DFT results

## L12 VCo₃
DFT-r2SCAN results
unit cell volume (Z = 1): 42.00 Å³

## Rb2LiRhF6 (Fm-3m)
DFT-r2SCAN results
conventional cell volume (Z = 4): 554.4 Å³

## γ-gallium monoselenide (R3m)
PET-MAD-S 1.6+D3(BJ) (machine-learned potential) results
unit-cell volume (hexagonal axes): 292.5 Å³
number of formula units Z: 6
volume per atom: 24.38 Å³

## ordered Si₀.₅Ge₀.₅ (R-3m)
DFT (LDA) results
unit cell volume (hexagonal axes): 251.3 Å³
number of atoms in the cell: 12

## ytterbium(III) phosphate (I4₁/amd)
RPBE results
unit-cell volume (Z = 4): 302.4 Å³

## La₂URu₂ (P4/mbm)
DFT-r2SCAN results
cell volume V (Z = 2): 231.8 Å³
volume per atom: 23.18 Å³

## zinc-blende AlP (F-43m)
GFN1-xTB (tight binding) results
unit-cell volume: 171.9 Å³
number of formula units Z: 4
volume per atom: 21.49 Å³

## tungsten monosulfide (I4₁md)
DFT-HSE06 results
unit-cell volume: 113.4 Å³
number of formula units Z: 4
volume per atom: 14.17 Å³

## CoNi₂InSb (P-6m2)
DFT-PBEsol results
volume of the conventional unit cell (5 atoms): 75.40 Å³

## In₃Ag₅O₄ (Cmmm)
DFT-PBE results
unit-cell volume: 423.9 Å³
number of atoms in the cell: 24

## NaCuCr₂F₈ (Immm)
PET-OMat-S (machine-learned potential) results
unit cell volume: 318.1 Å³
number of formula units Z: 2

## ScInTe₂ (C2/m)
DFT (LDA) results
cell volume V (Z = 2): 226.7 Å³

## L12 NbRu₃
DFT-PBEsol results
volume of the conventional unit cell: 57.13 Å³
number of formula units Z: 1

## TiMoGe (Pnma)
DFT-PBEsol results
volume of the unit cell (12 atoms): 185.7 Å³

## Li2HgSiS2Se2 (Fmm2)
DFT-PBEsol results
unit cell volume: 698.5 Å³
number of atoms in the cell: 32

## barium zinc oxysulfide (Pca2₁)
r2SCAN+D4 results
conventional cell volume: 332.6 Å³
number of atoms in the cell: 16

## MgYFe4 (F-43m)
PET-OMat-S (machine-learned potential) results
unit-cell volume: 354.9 Å³
number of formula units Z: 4
volume per atom: 14.79 Å³

## Cs3La3Te5S (Cm)
DFT-PBEsol results
unit-cell volume: 962.5 Å³
number of atoms in the cell: 24
volume per atom: 40.10 Å³

## Co₃PtN (P6₃/mmc)
DFT-r2SCAN results
volume of the conventional unit cell: 220.2 Å³
number of formula units Z: 4

## Ir2Rh3Ag (P3m1)
optB88-vdW results
volume of the conventional unit cell (Z = 1): 89.41 Å³

## Cs2RbTaS4 (P21/c)
DFT-HSE06 results
cell volume V (32 atoms): 1150 Å³

## Au₈Zn₂Al₃ (Cmmm)
DFT-r2SCAN results
unit-cell volume (26 atoms): 456.3 Å³

## MnPdTe₄ (C2/m)
r2SCAN+rVV10 results
unit cell volume (12 atoms): 304.4 Å³

## SrBaMn₂O₅ (Pmmm)
DFT-PBEsol results
unit cell volume: 115.1 Å³
number of formula units Z: 1

## NbW₆Mo (P4/mmm)
DFT-PBEsol results
conventional cell volume: 126.6 Å³
number of formula units Z: 1

## rock-salt indium mononitride
GFN1-xTB (tight binding) results
cell volume (Z = 4): 114.6 Å³

## LaRu₂Si₂ (I4/mmm)
DFT-r2SCAN results
volume of the unit cell (10 atoms): 178.8 Å³
volume per atom: 17.88 Å³

## V₆AuSn (Amm2)
DFT-r2SCAN results
unit cell volume: 243.2 Å³
number of atoms in the cell: 16

## ZrNb₃C₃ (R3m)
DFT-HSE06 results
unit-cell volume (hexagonal axes): 268.8 Å³
number of atoms in the cell: 21

## Ba₂TiNbO₆ (P4/mmm)
DFT-PBE results
unit cell volume: 136.3 Å³
number of formula units Z: 1

## zincblende magnesium telluride
PET-MAD-S 1.6+D3(BJ) (machine-learned potential) results
cell volume V: 264.6 Å³
number of formula units Z: 4

## rock-salt baria (Fm-3m)
BLYP results
unit cell volume: 180.3 Å³
number of atoms in the cell: 8
volume per atom: 22.54 Å³